Simulation summary

Cl on S's site in BaAgSF (P4/nmm) was studied in r2SCAN with HSE06 band edges (remark: further charges may be stable), where its (1+/1-) level relative to the valence band maximum equals 2.06 eV and its (1+/1-) level's depth below the conduction band minimum equals 0.46 eV.
W5Mo (Cmmm) was studied in DFT (r2SCAN), where its density of states at the Fermi level equals 0.43 per eV per atom.
Within r2SCAN+rVV10, ordered Ba0.25Sr0.75S (P4/mmm) is found to have a specific heat capacity at constant volume cV (T = 298 K) of 0.359 kJ/(kg K).
Within r2SCAN+rVV10, a LaAlO3(10-14) [R-3c] (distorted by relaxation)/Al(110) [Fm-3m] junction (remark: this method missed its lab check) is found to have a clamped-ion relative permittivity of the film in the thickness direction of 4.40.
Mn2NbGa (Fm-3m) was studied in DFT (r2SCAN), where its optical absorption per unit volume of a small spherical particle in water between 400 and 700 nm equals 13 μm²/μm³ and its optical absorption per unit volume of a small spherical particle in water between 700 and 1350 nm equals 4.4 μm²/μm³.
Within DFT (r2SCAN), Lu5Ge3 (P63/mcm) (remark: metallic, and in good metals electrons carry most of the heat) is found to have a B/G of 1.29, a speed of longitudinal sound waves of 4.13 km s⁻¹, a sound velocity vT (shear mode) of 2.55 km s⁻¹, a Debye velocity of 2.82 km s⁻¹, a T_Debye of 296 K and a κL,min of 0.64 W/m·K.
C6H4Br2O2Te (Pc) was studied in rVV10, where its conduction-band effective mass equals 1.60 m_0.
ScNiGaN (P4/nmm) was studied in DFT (r2SCAN), where its stiffness matrix element C11 equals 205 GPa, its stiffness matrix element C12 equals 122 GPa, its stiffness matrix element C13 equals 111 GPa, its stiffness matrix element C33 equals 268 GPa, its stiffness matrix element C44 equals 50.7 GPa and its stiffness matrix element C66 equals 105 GPa.
Within SevenNet-l3i5 (machine-learned potential), the (010) surface of CsLiCdO2 (P-1) (16.9 Å film) is found to have a surface energy of 0.39 J/m2.
Holes in BaSrAuSb (F-43m) was studied in HSE06+SOC, where its maximum power factor divided by relaxation time at room temperature equals 24 ×10¹⁰ W/(m K² s), its maximum power factor divided by relaxation time at 600 K equals 75 ×10¹⁰ W/(m K² s) and its maximum power factor divided by relaxation time at 900 K equals 120 ×10¹⁰ W/(m K² s).
Within PBEsol+DMFT, RuAg2CuO4 (P2/m) (using the FeAg2CuO4 cell parameters) is found to have a largest long-lived d-shell local moment in the paramagnetic state of 1.474 Bohr magnetons and a largest unscreened (instantaneous) d-shell local moment of 1.936 Bohr magnetons.
Within SG4, BaAuH3 (R3m) is found to have a conduction-band effective mass of 0.27 m_0.
Within hybrid DFT (HSE06), Bi7CoO6(BO3)4 (P1) is found to have a calculated smallest direct gap of 2.62 eV.
a TaC(100) [Fm-3m]/NbRu(101) [P4/mmm] junction was studied in r2SCAN+rVV10, where its ideal work of separation equals 3.58 J/m2, its closest atomic contact across the interface equals 2.20 Å and its Φ(TaC) − Φ(NbRu) equals -0.828 eV.
Na2Ga3Sb3 (Pnma) was studied in r2SCAN+rVV10, where its mean energy of the filled antimony 5p states measured from the valence band edge equals -2.50 eV.
Y(SeO3)F (P21/c) was studied in hybrid DFT (HSE06), where its calculated band gap equals 5.84 eV.
LaTiTaO6 (C2) was studied in DFT (r2SCAN), where its mean net atomic charge of La from Bader analysis equals 2.29 e, its mean net atomic charge of Ti from Bader analysis equals 2.33 e, its mean net atomic charge of Ta from Bader analysis equals 2.99 e and its mean net atomic charge of O from Bader analysis equals -1.27 e.
Rb5Np2O8(O2)2 (C2/m) was studied in DFT (r2SCAN), where its net spin moment μS from a spin-orbit calculation equals 0.27 μB per formula unit.
LaMnS3 (Pnma) was studied in DFT (r2SCAN), where its density equals 4.74 g/cm3.
Cs2NaCeCl6 (Fm-3m) was studied in r2SCAN+U, where its local magnetic moment on Ce equals 0.99 Bohr magnetons.
Within DSH, NaRbBi2S4 (C2) is found to have a calculated band gap of 2.64 eV.
Within r2SCAN with HSE06 band edges, N on S's site in Ag2ZnSiS4 (Pc) (site 2a at 0.61 0.13 0.01, in the growth that favours it most) (remark: further charges may be stable) is found to have a defect formation energy at the valence band maximum (q = +2) of 3.19 eV, a defect formation energy at the valence band maximum (q = +1) of 3.38 eV, a defect formation energy at the valence band maximum (q = 0) of 3.59 eV and a defect formation energy at the valence band maximum (q = -1) of 3.73 eV.
Within DFT (r2SCAN), NiPtP (P21/m) is found to have an optical dielectric constant (real part, 633 nm) of -2.8 and an imaginary part of the dielectric constant at a wavelength of 633 nm of 15.
Sr2Au6Al (Fm-3m) was studied in DFT (r2SCAN), where its density of states at the Fermi level equals 0.29 per eV per atom.